{"formula": "CaSnS2F", "sg": "P4/nmm, No. 129", "case": "hole carriers", "xc": "r2SCAN + spin-orbit coupling", "remark": "The undoped crystal's own electrons and holes change the coefficient by 10 μV/K or more up to 10²¹ per cm³ at 300 K, up to 10²¹ at 600 K and up to 10²¹ at 900 K, and the second set's often at heavier doping and lower temperature too. Those values, of which some even have their sign reversed, hang on the overlap, and on giving electrons and holes the same relaxation time. r2SCAN can close a real gap", "Seebeck coefficient at 300 K and a carrier concentration of 1e+18 cm⁻³ [uV/K]": -3, "Seebeck coefficient at 300 K and a carrier concentration of 1e+19 cm⁻³ [uV/K]": -3, "Seebeck coefficient at 300 K and a carrier concentration of 1e+20 cm⁻³ [uV/K]": -3, "Seebeck coefficient at 300 K and a carrier concentration of 1e+21 cm⁻³ [uV/K]": -4}
{"formula": "SrHfGeO5", "sg": "C2/c, No. 15", "case": "n-type carriers", "xc": "r2SCAN + spin-orbit coupling", "Seebeck coefficient at 300 K and a carrier concentration of 1e+18 cm⁻³ [uV/K]": -392, "Seebeck coefficient at 300 K and a carrier concentration of 1e+19 cm⁻³ [uV/K]": -202, "Seebeck coefficient at 300 K and a carrier concentration of 1e+20 cm⁻³ [uV/K]": -64}
{"formula": "hexagonal delafossite YCuO2", "case": "n-type carriers", "xc": "HSE06 + spin-orbit coupling", "Seebeck coefficient at 300 K and a carrier concentration of 1e+18 cm⁻³ [uV/K]": -563, "Seebeck coefficient at 300 K and a carrier concentration of 1e+19 cm⁻³ [uV/K]": -366, "Seebeck coefficient at 300 K and a carrier concentration of 1e+20 cm⁻³ [uV/K]": -180, "Seebeck coefficient at 300 K and a carrier concentration of 1e+21 cm⁻³ [uV/K]": -56}
{"formula": "ε-Bi2O3", "case": "hole carriers", "xc": "HSE06 + spin-orbit coupling", "Seebeck coefficient at 300 K and a carrier concentration of 1e+18 cm⁻³ [uV/K]": 525, "Seebeck coefficient at 300 K and a carrier concentration of 1e+19 cm⁻³ [uV/K]": 329, "Seebeck coefficient at 300 K and a carrier concentration of 1e+20 cm⁻³ [uV/K]": 151, "Seebeck coefficient at 300 K and a carrier concentration of 1e+21 cm⁻³ [uV/K]": 70}
{"formula": "P-AuBr", "case": "hole carriers", "xc": "HSE06 + spin-orbit coupling", "Seebeck coefficient at 300 K and a carrier concentration of 1e+18 cm⁻³ [uV/K]": 626, "Seebeck coefficient at 300 K and a carrier concentration of 1e+19 cm⁻³ [uV/K]": 428, "Seebeck coefficient at 300 K and a carrier concentration of 1e+20 cm⁻³ [uV/K]": 231, "Seebeck coefficient at 300 K and a carrier concentration of 1e+21 cm⁻³ [uV/K]": 63}
{"formula": "CoAuSe2", "sg": "R-3m, No. 166", "case": "hole carriers", "xc": "r2SCAN + spin-orbit coupling", "remark": "The undoped crystal's own electrons and holes change the coefficient by 10 μV/K or more up to 10²⁰ per cm³ at 300 K, up to 10²⁰ at 600 K and up to 10²¹ at 900 K, and the second set's often at heavier doping and lower temperature too. Those values, of which some even have their sign reversed, hang on the overlap, and on giving electrons and holes the same relaxation time. r2SCAN can close a real gap. HSE06 gives these bands a gap of 0.36 eV", "Seebeck coefficient at 300 K and a carrier concentration of 1e+18 cm⁻³ [uV/K]": -67, "Seebeck coefficient at 300 K and a carrier concentration of 1e+19 cm⁻³ [uV/K]": -65, "Seebeck coefficient at 300 K and a carrier concentration of 1e+20 cm⁻³ [uV/K]": -37, "Seebeck coefficient at 300 K and a carrier concentration of 1e+21 cm⁻³ [uV/K]": 33}
{"formula": "ZrAs2", "sg": "Pnma, No. 62", "case": "n-type carriers", "xc": "HSE06 + spin-orbit coupling", "Seebeck coefficient at 300 K and a carrier concentration of 1e+18 cm⁻³ [uV/K]": -6, "Seebeck coefficient at 300 K and a carrier concentration of 1e+19 cm⁻³ [uV/K]": -6, "Seebeck coefficient at 300 K and a carrier concentration of 1e+20 cm⁻³ [uV/K]": -8, "Seebeck coefficient at 300 K and a carrier concentration of 1e+21 cm⁻³ [uV/K]": -13}
{"formula": "Sc3RhC4", "sg": "C2/m, No. 12", "case": "n-type carriers", "xc": "r2SCAN + spin-orbit coupling", "remark": "The undoped crystal's own electrons and holes change the coefficient by 10 μV/K or more up to 10²¹ per cm³ at 300 K, up to 10²¹ at 600 K and up to 10²¹ at 900 K, and the second set's often at heavier doping and lower temperature too. Those values, of which some even have their sign reversed, hang on the overlap, and on giving electrons and holes the same relaxation time. r2SCAN can close a real gap", "Seebeck coefficient at 300 K and a carrier concentration of 1e+18 cm⁻³ [uV/K]": 17, "Seebeck coefficient at 300 K and a carrier concentration of 1e+19 cm⁻³ [uV/K]": 17, "Seebeck coefficient at 300 K and a carrier concentration of 1e+20 cm⁻³ [uV/K]": 15, "Seebeck coefficient at 300 K and a carrier concentration of 1e+21 cm⁻³ [uV/K]": -13}
{"formula": "BiBO3", "sg": "P2_1/c, No. 14", "case": "n-type carriers", "xc": "HSE06 + spin-orbit coupling", "Seebeck coefficient at 300 K and a carrier concentration of 1e+18 cm⁻³ [uV/K]": -725, "Seebeck coefficient at 300 K and a carrier concentration of 1e+19 cm⁻³ [uV/K]": -527, "Seebeck coefficient at 300 K and a carrier concentration of 1e+20 cm⁻³ [uV/K]": -332, "Seebeck coefficient at 300 K and a carrier concentration of 1e+21 cm⁻³ [uV/K]": -152}
{"formula": "NbGa3", "sg": "I4/mmm", "case": "electrons", "xc": "r2SCAN + spin-orbit coupling", "remark": "The undoped crystal's own electrons and holes change the coefficient by 10 μV/K or more up to 10²¹ per cm³ at 300 K, up to 10²¹ at 600 K and up to 10²¹ at 900 K, and the second set's often at heavier doping and lower temperature too. Those values, of which some even have their sign reversed, hang on the overlap, and on giving electrons and holes the same relaxation time. HSE06 gives these bands no gap", "Seebeck coefficient at 300 K and a carrier concentration of 1e+18 cm⁻³ [uV/K]": -4, "Seebeck coefficient at 300 K and a carrier concentration of 1e+19 cm⁻³ [uV/K]": -4, "Seebeck coefficient at 300 K and a carrier concentration of 1e+20 cm⁻³ [uV/K]": -5, "Seebeck coefficient at 300 K and a carrier concentration of 1e+21 cm⁻³ [uV/K]": -2}
{"formula": "SrCuSb", "sg": "P6_3/mmc, No. 194", "case": "hole carriers", "xc": "HSE06 + spin-orbit coupling", "Seebeck coefficient at 300 K and a carrier concentration of 1e+18 cm⁻³ [uV/K]": 253, "Seebeck coefficient at 300 K and a carrier concentration of 1e+19 cm⁻³ [uV/K]": 98, "Seebeck coefficient at 300 K and a carrier concentration of 1e+20 cm⁻³ [uV/K]": 38}
{"formula": "Mg5CdS6", "sg": "C2/m, No. 12", "case": "hole carriers", "xc": "HSE06 + spin-orbit coupling", "Seebeck coefficient at 300 K and a carrier concentration of 1e+18 cm⁻³ [uV/K]": 472, "Seebeck coefficient at 300 K and a carrier concentration of 1e+19 cm⁻³ [uV/K]": 279, "Seebeck coefficient at 300 K and a carrier concentration of 1e+20 cm⁻³ [uV/K]": 122, "Seebeck coefficient at 300 K and a carrier concentration of 1e+21 cm⁻³ [uV/K]": 95}
{"formula": "AgP3S6", "sg": "P2/c", "case": "electrons", "xc": "r2SCAN + spin-orbit coupling", "Seebeck coefficient at 300 K and a carrier concentration of 1e+18 cm⁻³ [uV/K]": -617, "Seebeck coefficient at 300 K and a carrier concentration of 1e+19 cm⁻³ [uV/K]": -419, "Seebeck coefficient at 300 K and a carrier concentration of 1e+20 cm⁻³ [uV/K]": -226, "Seebeck coefficient at 300 K and a carrier concentration of 1e+21 cm⁻³ [uV/K]": -78}
{"formula": "Ba3Sc2O5S", "sg": "P4/mmm, No. 123", "case": "n-type carriers", "xc": "r2SCAN + spin-orbit coupling", "Seebeck coefficient at 300 K and a carrier concentration of 1e+18 cm⁻³ [uV/K]": -442, "Seebeck coefficient at 300 K and a carrier concentration of 1e+19 cm⁻³ [uV/K]": -249, "Seebeck coefficient at 300 K and a carrier concentration of 1e+20 cm⁻³ [uV/K]": -96, "Seebeck coefficient at 300 K and a carrier concentration of 1e+21 cm⁻³ [uV/K]": -28}
{"formula": "Y3GaC", "sg": "Pm-3m", "case": "holes", "xc": "HSE06 + spin-orbit coupling", "Seebeck coefficient at 300 K and a carrier concentration of 1e+18 cm⁻³ [uV/K]": -33, "Seebeck coefficient at 300 K and a carrier concentration of 1e+19 cm⁻³ [uV/K]": -30, "Seebeck coefficient at 300 K and a carrier concentration of 1e+20 cm⁻³ [uV/K]": 8, "Seebeck coefficient at 300 K and a carrier concentration of 1e+21 cm⁻³ [uV/K]": 41}
{"formula": "SrHf(BO3)2", "sg": "R-3, No. 148", "case": "hole carriers", "xc": "HSE06 + spin-orbit coupling", "Seebeck coefficient at 300 K and a carrier concentration of 1e+18 cm⁻³ [uV/K]": 685, "Seebeck coefficient at 300 K and a carrier concentration of 1e+19 cm⁻³ [uV/K]": 487, "Seebeck coefficient at 300 K and a carrier concentration of 1e+20 cm⁻³ [uV/K]": 292, "Seebeck coefficient at 300 K and a carrier concentration of 1e+21 cm⁻³ [uV/K]": 125}
{"formula": "ordered Ba0.5Sr1.5Ge", "sg": "Pmc2_1, No. 26", "case": "hole carriers", "xc": "r2SCAN + spin-orbit coupling", "remark": "The undoped crystal's own electrons and holes change the coefficient by 10 μV/K or more up to 10¹⁸ per cm³ at 600 K and up to 10¹⁹ at 900 K, and the second set's often at heavier doping and lower temperature too. Those values, of which some even have their sign reversed, hang on the gap, and on giving electrons and holes the same relaxation time. r2SCAN usually makes a gap too narrow. HSE06 gives these bands a gap of 0.54 eV", "Seebeck coefficient at 300 K and a carrier concentration of 1e+18 cm⁻³ [uV/K]": 418, "Seebeck coefficient at 300 K and a carrier concentration of 1e+19 cm⁻³ [uV/K]": 227, "Seebeck coefficient at 300 K and a carrier concentration of 1e+20 cm⁻³ [uV/K]": 77}
{"formula": "Sn4GeTe4Se", "sg": "R3m, No. 160", "case": "hole carriers", "xc": "r2SCAN + spin-orbit coupling", "remark": "The undoped crystal's own electrons and holes change the coefficient by 10 μV/K or more up to 10¹⁸ per cm³ at 300 K, up to 10¹⁹ at 600 K and up to 10²⁰ at 900 K, and the second set's often at heavier doping and lower temperature too. Those values, of which some even have their sign reversed, hang on the gap, and on giving electrons and holes the same relaxation time. r2SCAN usually makes a gap too narrow. HSE06 gives these bands a gap of 0.17 eV", "Seebeck coefficient at 300 K and a carrier concentration of 1e+18 cm⁻³ [uV/K]": 125, "Seebeck coefficient at 300 K and a carrier concentration of 1e+19 cm⁻³ [uV/K]": 129, "Seebeck coefficient at 300 K and a carrier concentration of 1e+20 cm⁻³ [uV/K]": 74}
{"formula": "Hg2ZnS3", "sg": "P3m1, No. 156", "case": "hole carriers", "xc": "HSE06 + spin-orbit coupling", "Seebeck coefficient at 300 K and a carrier concentration of 1e+18 cm⁻³ [uV/K]": 549, "Seebeck coefficient at 300 K and a carrier concentration of 1e+19 cm⁻³ [uV/K]": 352, "Seebeck coefficient at 300 K and a carrier concentration of 1e+20 cm⁻³ [uV/K]": 166, "Seebeck coefficient at 300 K and a carrier concentration of 1e+21 cm⁻³ [uV/K]": 38}
{"formula": "RuTe2", "sg": "Pa-3", "case": "holes", "xc": "r2SCAN + spin-orbit coupling", "remark": "The undoped crystal's own electrons and holes change the coefficient by 10 μV/K or more up to 10¹⁸ per cm³ at 300 K, up to 10²⁰ at 600 K and up to 10²¹ at 900 K, and the second set's often at heavier doping and lower temperature too. Those values, of which some even have their sign reversed, hang on the gap, and on giving electrons and holes the same relaxation time. r2SCAN usually makes a gap too narrow. HSE06 gives these bands a gap of 0.72 eV", "Seebeck coefficient at 300 K and a carrier concentration of 1e+18 cm⁻³ [uV/K]": 379, "Seebeck coefficient at 300 K and a carrier concentration of 1e+19 cm⁻³ [uV/K]": 564, "Seebeck coefficient at 300 K and a carrier concentration of 1e+20 cm⁻³ [uV/K]": 373, "Seebeck coefficient at 300 K and a carrier concentration of 1e+21 cm⁻³ [uV/K]": 184}
{"formula": "Ag2PdSnF8", "sg": "P-1, No. 2", "case": "n-type carriers", "xc": "r2SCAN + spin-orbit coupling", "remark": "The undoped crystal's own electrons and holes change the coefficient by 10 μV/K or more up to 10¹⁸ per cm³ at 900 K, and the second set's often at heavier doping and lower temperature too. Those values hang on the gap, and on giving electrons and holes the same relaxation time. r2SCAN usually makes a gap too narrow. HSE06 gives these bands a gap of 2.94 eV", "Seebeck coefficient at 300 K and a carrier concentration of 1e+18 cm⁻³ [uV/K]": -723, "Seebeck coefficient at 300 K and a carrier concentration of 1e+19 cm⁻³ [uV/K]": -524, "Seebeck coefficient at 300 K and a carrier concentration of 1e+20 cm⁻³ [uV/K]": -326, "Seebeck coefficient at 300 K and a carrier concentration of 1e+21 cm⁻³ [uV/K]": -134}
{"formula": "MgS2", "sg": "Pa-3, No. 205", "case": "hole carriers", "xc": "r2SCAN + spin-orbit coupling", "Seebeck coefficient at 300 K and a carrier concentration of 1e+18 cm⁻³ [uV/K]": 654, "Seebeck coefficient at 300 K and a carrier concentration of 1e+19 cm⁻³ [uV/K]": 456, "Seebeck coefficient at 300 K and a carrier concentration of 1e+20 cm⁻³ [uV/K]": 259, "Seebeck coefficient at 300 K and a carrier concentration of 1e+21 cm⁻³ [uV/K]": 85}
{"formula": "Y2Zr8O19", "sg": "P-4m2, No. 115", "case": "hole carriers", "xc": "HSE06 + spin-orbit coupling", "remark": "The holes are so heavy that they may hop rather than move in bands, which the calculation assumes", "Seebeck coefficient at 300 K and a carrier concentration of 1e+18 cm⁻³ [uV/K]": 693, "Seebeck coefficient at 300 K and a carrier concentration of 1e+19 cm⁻³ [uV/K]": 494, "Seebeck coefficient at 300 K and a carrier concentration of 1e+20 cm⁻³ [uV/K]": 295, "Seebeck coefficient at 300 K and a carrier concentration of 1e+21 cm⁻³ [uV/K]": 89}
{"formula": "YbMg2Bi2", "sg": "P-3m1, No. 164", "case": "n-type carriers", "xc": "r2SCAN + spin-orbit coupling", "remark": "The undoped crystal's own electrons and holes change the coefficient by 10 μV/K or more up to 10²⁰ per cm³ at 300 K, up to 10²⁰ at 600 K and up to 10²¹ at 900 K, and the second set's often at heavier doping and lower temperature too. Those values hang on the overlap, and on giving electrons and holes the same relaxation time. r2SCAN can close a real gap", "Seebeck coefficient at 300 K and a carrier concentration of 1e+18 cm⁻³ [uV/K]": -65, "Seebeck coefficient at 300 K and a carrier concentration of 1e+19 cm⁻³ [uV/K]": -64, "Seebeck coefficient at 300 K and a carrier concentration of 1e+20 cm⁻³ [uV/K]": -62, "Seebeck coefficient at 300 K and a carrier concentration of 1e+21 cm⁻³ [uV/K]": -34}